At the r2SCAN+U level, V2PdMgO6 in P1, No. 1 shows a volume of the conventional unit cell (Z = 1) of 109.5 Å³ and a volume per atom of 10.95 Å³.
According to DFT (PBEsol), NiCoV2Si8 in C2/m, No. 12 has a volume of the conventional unit cell of 331.2 Å³, a number of formula units Z of 2 and a volume per atom of 13.80 Å³.
At the PET-MAD-S 1.6 (machine-learned potential) level, CdZn2S2Te in Imm2 shows a volume of the conventional unit cell (12 atoms) of 290.4 Å³.
At the DFT (r2SCAN) level, AlY2Si3 in Imm2, No. 44 shows a volume of the conventional unit cell (12 atoms) of 238.0 Å³ and a volume per atom of 19.83 Å³.
At the DFT (r2SCAN) level, In2Ti6O in Fm-3m, No. 225 shows a volume of the conventional unit cell (Z = 4) of 577.9 Å³ and a volume per atom of 16.05 Å³.
At the DFT (r2SCAN) level, ordered In0.5Ga0.5As0.75Sb0.25 in Pmm2, No. 25 shows a volume of the conventional unit cell (8 atoms) of 216.7 Å³ and a volume per atom of 27.09 Å³.
According to DFT (r2SCAN), Ni2LaSrN2 in P-4m2, No. 115 has a volume of the conventional unit cell of 99.66 Å³ and a number of formula units Z of 1.
According to DFT (PBEsol), LuLaNSeF in C2/m, No. 12 has a volume of the conventional unit cell of 398.0 Å³ and a number of atoms in the cell of 20.
At the DFT (r2SCAN) level, Zn3Au6Sr2 in R-3c, No. 167 shows a volume of the conventional unit cell (hexagonal axes) of 1352 Å³ and a number of formula units Z of 6.
According to SCAN, PbCsI2Br perovskite in P4/mmm, No. 123 has a volume of the conventional unit cell of 236.1 Å³ and a number of atoms in the cell of 5.
At the SevenNet-l3i5 (machine-learned potential) level, CaF2-type nickel disilicide shows a volume of the conventional unit cell (12 atoms) of 160.6 Å³ and a volume per atom of 13.38 Å³.
According to DFT (PBE), Ca3Cu2NiSn3 in Imm2 has a volume of the conventional unit cell of 797.8 Å³, a number of formula units Z of 4 and a volume per atom of 22.16 Å³.
According to PET-OMAD-S (machine-learned potential), magnesium orthogermanate in Imma, No. 74 has a volume of the conventional unit cell (Z = 4) of 292.1 Å³.
At the r2SCAN+rVV10 level, Ir2MoO7 in P-1 shows a volume of the conventional unit cell of 216.6 Å³ and a number of atoms in the cell of 20.
At the WC level, TiCaH6 in R-3m, No. 166 (remark: doubtful: it relaxed to a cell whose proportions differ from the given one's by over 8%) shows a volume of the conventional unit cell (hexagonal axes, Z = 3) of 204.5 Å³.
At the r2SCAN+U level, Mo3MnMgO8 in P63mc, No. 186 shows a volume of the conventional unit cell (Z = 2) of 291.7 Å³.
According to DFT (PBEsol), TaTiN2O in Fmmm, No. 69 has a volume of the conventional unit cell of 451.6 Å³ and a number of formula units Z of 8.
According to DFT (r2SCAN), Ti7Co6 in R-3m has a volume of the conventional unit cell (hexagonal axes, 39 atoms) of 516.0 Å³.
According to DFT (PBEsol), CrB-type scandium monosilicide in Cmcm, No. 63 has a volume of the conventional unit cell of 141.1 Å³ and a number of formula units Z of 4.
According to r2SCAN+rVV10, Ag3K2RbP2 in R-3m, No. 166 has a volume of the conventional unit cell (hexagonal axes) of 628.3 Å³ and a number of formula units Z of 3.
According to DFT (PBEsol), Sn2Si in C2/m, No. 12 (remark: doubtful: it relaxed to a cell whose proportions differ from the given one's by over 8%) has a volume of the conventional unit cell of 349.4 Å³, a number of formula units Z of 4 and a volume per atom of 29.11 Å³.
At the WC level, PtRu2Nb in C2/m, No. 12 shows a volume of the conventional unit cell of 117.4 Å³ and a number of formula units Z of 2.
At the DFT (PBEsol) level, perovskite NiLiH3 shows a volume of the conventional unit cell of 33.05 Å³ and a number of atoms in the cell of 5.
According to DFT (r2SCAN), AlGa3Zn4Ba2 in P-4m2, No. 115 has a volume of the conventional unit cell of 220.0 Å³ and a number of formula units Z of 1.
According to DFT (PBE), AlCo3Fe2 in P4/mmm, No. 123 has a volume of the conventional unit cell of 69.50 Å³ and a number of formula units Z of 1.
At the rev-vdW-DF2 level, Ta6WSi in Pm-3 shows a volume of the conventional unit cell of 136.8 Å³ and a number of formula units Z of 1.
At the EAM (force field) level, Ti2AlCu in P4mm shows a volume of the conventional unit cell of 64.47 Å³ and a number of atoms in the cell of 4.
At the BEEF-vdW level, Al3Cu3Ni3Nb2Ti in Imm2, No. 44 shows a volume of the conventional unit cell (24 atoms) of 329.6 Å³ and a volume per atom of 13.73 Å³.
According to PET-OMat-S (machine-learned potential), germanium(IV) selenide in I-42d, No. 122 has a volume of the conventional unit cell (12 atoms) of 359.8 Å³.
At the Stillinger-Weber (force field) level, HgCd5S5Te in P3m1, No. 156 shows a volume of the conventional unit cell of 314.8 Å³, a number of atoms in the cell of 12 and a volume per atom of 26.23 Å³.
At the DFT (PBEsol) level, TaNSe in C2/m, No. 12 shows a volume of the conventional unit cell of 464.1 Å³ and a number of atoms in the cell of 24.
At the r2SCAN+rVV10 level, NaBiTeS in P21/m shows a volume of the conventional unit cell (8 atoms) of 219.8 Å³.